LDA gives a neutral O vacancy (site 1 of 2) in MgSnO2 in Fmm2 (36-atom cell) a computed maximum gap around the Fermi energy of 1.551 eV and a computed E_gap (HOMO-LUMO) of 1.551 eV.
HSE predicts that IrRhCoNi(11-20) in R3m (5.3 Å slab) (remark: doubtful: it includes the strain energy of another functional's geometry) has a surface energy of 2.2 J/m2.
r²SCAN gives Na2CdGeSe4 in I-42m an E_f of -0.8 eV atom⁻¹.
r²SCAN gives Y₂PS in R-3m a L* of 41, a color coordinate a* of -10, a CIE b* of -23 and a CIELAB chroma C* of 25.
r²SCAN gives CaMg₂S₃ in P-3m1 (T = 600 K) a cubic anharmonic force as a percentage of the harmonic force at classical thermal displacements of 26, a Γ_4ph as a percentage of Γ_total for heat-carrying phonons of 25 and a percentage contribution of tunneling to thermal conductivity of 13.
r²SCAN + spin-orbit coupling predicts that holes in NbRhSn in F-43m (remark: The undoped crystal's own electrons and holes change the coefficient by 10 μV/K or more up to 10¹⁹ per cm³ at 900 K, and the second set's often at heavier doping and lower temperature too. Those values hang on the gap, and on giving electrons and holes the same relaxation time. HSE06 gives these bands a gap of 1.28 eV) has a Seebeck coefficient α for a doping density of 1e+18/cm³ at 600 K of 726 μV K⁻¹, a Seebeck coefficient α for a doping density of 1e+19/cm³ at 600 K of 532 μV K⁻¹, a Seebeck coefficient α for a doping density of 1e+20/cm³ at 600 K of 342 μV K⁻¹ and a Seebeck coefficient α for a doping density of 1e+21/cm³ at 600 K of 192 μV K⁻¹.
r²SCAN+rVV10 predicts that Cu2MnSnTe4 in I-42m (at 300 K) has a phonon frequency at 50% of cumulative κ_lat (grain size 100 nm) of 40 cm-1 and a phonon frequency at 90% of cumulative κ_lat (grain size 100 nm) of 84 cm-1.
r²SCAN shifted to the HSE06 gap gives LaClF2 in Cmcm a real part of the refractive index for E ∥ a at 589 nm of 1.70, a RI at 589 nm (along b) of 1.75 and a nc(589 nm) of 1.66.
r²SCAN predicts that CrBe₁₂ in I4/mmm has a product of resistivity and electron mean free path along the least favourable axis of 20.1 ×10⁻¹⁶ Ω m² and a spin polarisation of the current of -41 %.
HSE predicts that terbium iron borate(01-12) in R32 (O termination above TbBO (out of TbFeB₂O₂) and O, from the bulk band edges) (remark: 4f levels left out) has a VBM depth below vacuum of 7.8 eV.
r²SCAN+U predicts that RaLa₂Mn₂O₇ in I4/mmm has a Bader volume averaged over Ra sites of 23.2 Å^3, a Bader volume averaged over La sites of 18.3 Å^3, a Bader volume averaged over Mn sites of 7.8 Å^3 and a Bader volume averaged over O sites of 12.7 Å^3.
r²SCAN predicts that HfCoSn in P-62m has an average QTAIM charge of Hf of 1.49 e, an average QTAIM charge of Co of -1.09 e and an average QTAIM charge of Sn of -0.39 e.